Simulation summary

Calculations on triclinic C7H7BrO4 (P-1) with SevenNet-0+D3(BJ) (machine-learned potential) yield a shear modulus (VRH average) of 3.33 GPa, a modulus of elasticity (Hill average) of 8.94 GPa and a Poisson's ratio (Hill) of 0.341.
Calculations on tetragonal Ag6CdTe4 (I-42m) with r²SCAN+rVV10 yield an electric field gradient V_zz at Cd of 0.42 ×10²¹ V/m², a Cd-site field-gradient asymmetry parameter of 0.00, an electric field gradient V_zz at Te of 14.0 ×10²¹ V/m² and a Te-site field-gradient asymmetry parameter of 0.82.